Computed values

compound; symmetry; theory; result
orthorhombic HgZn2LaSi; Fmm2, no. 42; DFT (r2SCAN); "volume of the unit cell 406.2 Å³; number of formula units Z 4; volume per atom 20.31 Å³"
AuAl6Si2; P-62m; rVV10; volume of the conventional unit cell (9 atoms) 155.2 Å³
hexagonal Pd2CaSrP2; P-6m2, no. 187; DFT (r2SCAN); "unit-cell volume 125.3 Å³; number of formula units Z 1"
Heusler SnFeRu2; -; DFT (PBEsol); "unit cell volume (Z = 4) 232.4 Å³; volume per atom 14.53 Å³"
tetragonal Pt3Ti2; I4/mmm, no. 139; DFT (r2SCAN); "unit-cell volume 152.7 Å³; number of atoms in the cell 10"
tetragonal Zn3Hf; P4/mmm, no. 123; HSEsol+SOC; volume of the unit cell (Z = 1) 63.22 Å³
monoclinic Al5AgNi2; P2, no. 3; SevenNet-l3i5 (machine-learned potential); unit-cell volume (8 atoms) 113.6 Å³
hexagonal barium titanium sulfide; P6_3/mmc, no. 194; PET-OMat-S (machine-learned potential); "cell volume 233.8 Å³; number of formula units Z 2"
tetragonal Pt6TiSc; P4/mmm, no. 123; DFT (r2SCAN); "volume of the conventional unit cell 123.1 Å³; number of formula units Z 1"
orthorhombic NiCo5HfGe6; Cmm2, no. 35; SevenNet-l3i5 (machine-learned potential); "unit cell volume (Z = 2) 345.2 Å³; volume per atom 13.28 Å³"
rhombohedral TiZn2GeO6; R3, no. 146; DFT (r2SCAN); volume of the conventional unit cell (hexagonal axes, 30 atoms) 295.4 Å³
cubic Si5C3; P-43m, no. 215; non-SCC DFTB (tight binding); "volume of the unit cell 120.3 Å³; number of formula units Z 1"
rhombohedral ordered Al1.5Ga0.5O3; R3, no. 146; DFT (PBE); "conventional cell volume (hexagonal axes) 272.3 Å³; number of atoms in the cell 30"
Pt2IrS6; C2/m; r2SCAN+rVV10; "unit-cell volume 344.9 Å³; number of atoms in the cell 18"
cubic ZnAgCd2; Fm-3m, no. 225; DFT (r2SCAN); unit cell volume (Z = 4) 292.0 Å³
CsKNa2Te2; P-3m1; DFT (PBEsol); "cell volume V 218.2 Å³; number of formula units Z 1"
PbCN2; P63/mmc; SevenNet-l3i5 (machine-learned potential); "unit-cell volume 142.5 Å³; number of atoms in the cell 8; volume per atom 17.81 Å³"
orthorhombic Nb3CN2; Pmmn, no. 59; DFT (PBE); "volume of the unit cell 131.7 Å³; number of formula units Z 2"
trigonal Pt3Co2Ru2Ge2Si2; P3m1, no. 156; MACE-MPA-0 (machine-learned potential); "unit cell volume 163.8 Å³; number of atoms in the cell 11"
orthorhombic NiPtCoAl; Pmmm, no. 47; EAM (force field); cell volume (Z = 1) 51.95 Å³
rhombohedral AlScSe2Te; R3m, no. 160; PBE+D3(BJ); "unit cell volume (hexagonal axes) 360.9 Å³; number of formula units Z 3"
trigonal VTiHfSe6; P3m1, no. 156; rev-vdW-DF2; unit-cell volume (Z = 1) 198.0 Å³
hexagonal tin(IV) pyrophosphate; P6_3/m, no. 176; hybrid DFT (HSE06); "unit cell volume 281.6 Å³; number of atoms in the cell 20; volume per atom 14.08 Å³"
fergusonite lutetium tantalate; C2/c, no. 15; r2SCAN+rVV10; cell volume V (24 atoms) 281.0 Å³
triclinic NbHfBa2Te6; P-1, no. 2; DFT (r2SCAN); unit cell volume (Z = 4) 1400 Å³
tetragonal Ni2Ca3O6; I4/mmm, no. 139; DFT (PBEsol); unit cell volume (Z = 2) 252.8 Å³
hexagonal NbKS2; P6_3/mmc, no. 194; DFT (r2SCAN); unit-cell volume (Z = 2) 160.6 Å³
orthorhombic RhMn; Pnma, no. 62; DFT (r2SCAN); unit-cell volume (8 atoms) 111.1 Å³
antiperovskite Sr3SnO; Pm-3m; WC; "conventional cell volume 131.9 Å³; number of formula units Z 1"
rhombohedral Cu2TeI6; R-3, no. 148; rVV10; conventional cell volume (hexagonal axes, 27 atoms) 962.6 Å³
trigonal Sr3SSe2; P-3m1, no. 164; PET-MAD-S 1.6+D3(BJ) (machine-learned potential); "cell volume V 175.2 Å³; number of formula units Z 1; volume per atom 29.20 Å³"
cubic Sc6Zr2C6NH; Fm-3m, no. 225; DFT (PBEsol); "cell volume 786.6 Å³; number of formula units Z 4; volume per atom 12.29 Å³"